DFT results

crystal, space group, functional, result
La₃Th, "I4/mmm, No. 139", r2SCAN+rVV10, unit cell volume 272.1 Å³; number of atoms in the cell 8
Ga₄SnO₇, "Pmn2₁, No. 31", r2SCAN, conventional cell volume 349.7 Å³; number of atoms in the cell 24; volume per atom 14.57 Å³
FeHf₂NbO₈, "Cmm2, No. 35", LDA, cell volume V (Z = 2) 274.5 Å³
Bi₁₂SnO₂₀, "I23, No. 197", r2SCAN, cell volume 1080 Å³; number of formula units Z 2; volume per atom 16.36 Å³
LuVSe₂, "R-3m, No. 166", r2SCAN, "cell volume (hexagonal axes, Z = 3) 244.4 Å³"
BaZnPtTe₃, "P2/m, No. 10", r2SCAN, cell volume V 725.0 Å³; number of formula units Z 4; volume per atom 30.21 Å³
Cd₃AsClI₂, "Pm, No. 6", PBEsol, unit cell volume 240.8 Å³; number of atoms in the cell 7; volume per atom 34.41 Å³
LS2, "Imm2, No. 44", r2SCAN, volume of the unit cell (Z = 2) 191.5 Å³
Ba₂Nb₂O₇, "C2/m, No. 12", MACE-MPA-0 (machine-learned potential), unit cell volume 466.2 Å³; number of atoms in the cell 22; volume per atom 21.19 Å³
Au₅Zn₃, "Cmmm, No. 65", r2SCAN, volume of the unit cell (16 atoms) 259.0 Å³; volume per atom 16.19 Å³
Cu₂InAlO₄, "C2/m, No. 12", PBEsol, volume of the unit cell 187.7 Å³; number of atoms in the cell 16
Pb₃SnS₄, "Amm2, No. 38", optB86b-vdW, volume of the unit cell (Z = 2) 403.0 Å³